compound & space group & case & theory & remark & result \\
\hline
Zn$_{2}$Sn$_{2}$Sb$_{3}$As & C2, No. 5 & - & r2SCAN+rVV10 & - & DOS-weighted average phonon frequency ω$_{av}$ 135 cm-1; θ$_{D}$ (from mean phonon frequency) 259 K; largest gap in the phonon spectrum 9 cm-1; vibrational energy at 0 K 25.2 meV atom⁻¹; specific heat c$_{v}$ at 298 K 0.237 J g⁻¹ K⁻¹ \\
Cu$_{2}$ZrTe$_{3}$ & C2/m, No. 12 & Zr self-interstitial (Zr$_{i}$) & r2SCAN+rVV10 with HSE06 band edges & further charges may be stable & no. of unpaired electrons for defect charge +3 1 \\
half-Heusler DyNiBi & - & vacancy on the Dy sublattice (V$_{Dy}$), at the chemical potential limit most favorable to the defect & r2SCAN with HSE06 band edges & further charges may be stable & defect formation energy of the -2 charge state for E$_{F}$ at the valence band edge 1.92 eV; defect formation energy of the -3 charge state for E$_{F}$ at the valence band edge 2.03 eV \\
Mg$_{4}$Te$_{3}$Se & Pmm2, No. 25 & - & r2SCAN+rVV10 & - & a-axis lattice thermal conductivity at 300 K (r2SCAN, phonon BTE) 10.99 W m-1 K-1; lattice thermal cond. κ$_{latt}$ ∥ b (T = 300 K, r2SCAN, Boltzmann eq.) 9.43 W m-1 K-1; lattice thermal conductivity along [001] at 300 K obtained by solving the BTE with r2SCAN force constants 9.43 W m-1 K-1; phonon mean free path at 50% cumulative lattice thermal conductivity at 300 K (BTE, r2SCAN) 109.7 nm; lattice contribution to the thermal conductivity at 300 K (directional average, single isotope per element, r2SCAN + BTE) 10.40 W m-1 K-1; four-phonon scattering fraction for heat-carrying modes at 300 K from the Boltzmann transport equation with r2SCAN 15.2 % \\
MnSb$_{2}$Te$_{4}$ & C2/m, No. 12 & - & r2SCAN+rVV10 & - & modulus of the Mn atomic spin moment with SO coupling 4.37 Bohr magnetons \\
CrPd$_{23}$Sb$_{12}$Te$_{12}$ & R3, No. 146 & - & DFT (r2SCAN) & - & bulk modulus B$_{0}$ 106 GPa \\
Cs$_{2}$PtI$_{6}$ & Fm$\bar{3}$m, No. 225 & calculated at 300 K & r2SCAN+rVV10 & - & frequency at 50% cumulative lattice thermal conductivity for 100 nm grains 21 cm-1; frequency at 90% cumulative lattice thermal conductivity for 100 nm grains 54 cm-1 \\
La$_{4}$CTe$_{2}$S & P2/m, No. 10 & - & r2SCAN+rVV10 & - & G 40.7 GPa; Young's modulus E 103 GPa; Poisson ratio 0.27; volumetric mass density 6.30 g cm⁻³; B 72.9 GPa; universal anisotropy index A^U 1.1 \\